Calculated properties

DFT (r2SCAN) run on Cr2PdC (space group R3m) finished: elastic constant (C11) = 249 GPa, elastic constant (C12) = 97.7 GPa, elastic constant (C13) = 107 GPa, elastic constant (C33) = 278 GPa, elastic constant (C44) = 43.4 GPa, elastic constant (C14) = -0.8 GPa
r²SCAN+rVV10 run on AlC3NH8Cl2 (space group P-1) finished: elastic constant (C11) = 18.9 GPa, elastic constant (C12) = 6.9 GPa, elastic constant (C13) = 6.4 GPa, elastic constant (C22) = 22.4 GPa, elastic constant (C23) = 6.2 GPa, elastic constant (C33) = 21.2 GPa
DFT (r2SCAN) run on PbGe(PO4)2 (space group C2/c) finished: elastic constant (C44) = 67.6 GPa, elastic constant (C55) = 39.9 GPa, elastic constant (C66) = 50.1 GPa, elastic constant (C15) = 13.8 GPa, elastic constant (C25) = -3.2 GPa, elastic constant (C35) = -2.0 GPa
DFT (r2SCAN) run on DyPtGa (space group Pnma) finished: elastic constant (C44) = 58.5 GPa, elastic constant (C55) = 16.0 GPa, elastic constant (C66) = 28.8 GPa
DFT (r2SCAN) run on CaMg2F6 (space group C2/m) finished: elastic constant (C44) = 37.9 GPa, elastic constant (C55) = 47.6 GPa, elastic constant (C66) = 19.9 GPa, elastic constant (C15) = 7.8 GPa, elastic constant (C25) = 7.7 GPa, elastic constant (C35) = -11.3 GPa
DFT (r2SCAN) run on CaGaF6 (space group Fm-3m) finished: elastic constant (C11) = 136 GPa, elastic constant (C12) = 22.6 GPa, elastic constant (C44) = 3.4 GPa
DFT (r2SCAN) run on Pd2BiSb (space group P-6m2) finished: elastic constant (C11) = 138 GPa, elastic constant (C12) = 102 GPa, elastic constant (C13) = 83.1 GPa, elastic constant (C33) = 149 GPa, elastic constant (C44) = 41.0 GPa
r²SCAN+rVV10 run on CaLa4As5 (space group Immm) finished: elastic constant (C44) = 20.0 GPa, elastic constant (C55) = 54.2 GPa, elastic constant (C66) = 21.3 GPa